First-principles data

ordered Hf0.5Ti0.5Ge in Cmmm, #65 by GGA-PBE → cell volume 141.3 Å³, number of atoms in the cell 8
WVSiGe3 in Amm2 by PET-OMat-S (machine-learned potential) → cell volume (12 atoms) 176.9 Å³
LaCeH6 in R-3m, #166 by GGA-PBEsol → cell volume (hexagonal axes) 240.0 Å³, number of formula units Z 3, volume per atom 10.00 Å³
ordered Sr0.5Ba0.5ZrO3 in Pmm2, #25 by GGA-PBE → cell volume (10 atoms) 148.9 Å³